DFT results

ordered Cd₀.₂Hg₀.₂Zn₀.₆Te (Cm, #8), ε_[001] = +3%, uniaxial by GLLB-SC → computed direct gap E_g,dir 1.086 eV
CaCd₂Sb₂ (P3̄m1, #164) by TPSS → computed direct gap E_g,dir 0.340 eV
rhombohedral Al₄C₃, +1% equibiaxial strain in (0001), other strain components zero by TPSS → computed direct gap E_g,dir 1.940 eV
antifluorite Li₂Se, pressure: 4 GPa by GW (G₀W₀@PBEsol) → computed direct gap E_g,dir 5.400 eV